{"formula": "CuH3Na", "sg": "I4/mcm, no. 140", "xc": "r²SCAN with the coupling to phonons", "r2SCAN Sommerfeld coefficient [mJ/(mol K²)]": 1.83}
{"formula": "Br2Fr2I4Th", "sg": "C2/m, no. 12", "case": "spin polarisation off", "xc": "r²SCAN+rVV10", "calculated minimum vertical gap between the valence and conduction bands [eV]": 3.54}
{"formula": "rutile O2Ru", "case": "+2.25% strain along the [110] axis, no transverse cell relaxation", "xc": "GFN1-xTB (tight binding)", "energy relative to the unstrained structure [meV/atom]": 4.977, "uniaxial normal stress (compression negative) [GPa]": 5.576}
{"formula": "Fe2InV", "sg": "Fm-3m, no. 225", "case": "in the unit cell of VFe2Al", "xc": "r²SCAN", "net spin moment [μ_B/atom]": 0.00}
{"formula": "rock-salt TiN", "sg": "Fm-3m", "case": "+2% uniaxial strain along [111]", "xc": "GGA-PBEsol", "basal-plane resistivity scaling figure of merit (ρ0λ) [10⁻¹⁶ Ω m²]": 5.865, "bulk resistivity × MFP, c direction [10⁻¹⁶ Ω m²]": 6.285, "energy relative to the unstrained structure [meV/atom]": 4.852, "uniaxial normal stress (compression negative) [GPa]": 8.670}
{"formula": "SrB6O10", "sg": "Cc", "xc": "r²SCAN+rVV10", "formation energy per atom [eV atom⁻¹]": -2.69}
{"formula": "WMoN", "sg": "R3m", "xc": "GGA-PBEsol", "remark": "without LO-TO splitting", "highest Γ-point phonon frequency [cm-1]": 641}
{"formula": "Na2Sm3Hg2Tl2", "sg": "I4/mmm", "xc": "r²SCAN", "remark": "4f moments left out; the magnetic order is undecided", "largest atomic magnetic moment [Bohr magnetons]": 0.19, "magnetisation μ0M [T]": 0.05, "magnitude of the spin polarisation of the Fermi-level density of states [%]": 10, "energy advantage of parallel spin alignment over the best alternative arrangement [meV per magnetic atom]": 13.9}